Simulation summary

When orthorhombic Sr$_2$Zn$_3$Ga intermetallic in Fmmm, orthorhombic is calculated with r²SCAN, the Im ε$_{inter}$ at ħω = 0.5 eV is 93, the Im ε$_{inter}$ at ħω = 0.75 eV is 38, the Im ε$_{inter}$ at ħω = 1 eV is 27, the Im ε$_{inter}$ at ħω = 1.25 eV is 23, the Im ε$_{inter}$ at ħω = 1.5 eV is 18 and the Im ε$_{inter}$ at ħω = 2 eV is 6.4. When orthorhombic FrScO$_2$ (francium scandium oxide) in Pna2$_1$, orthorhombic is calculated with r²SCAN, the electron effective mass along a is 0.32 m0, the m$_e$* along b is 0.35 m0 and the effective mass of electrons along the crystallographic c axis is 0.35 m0.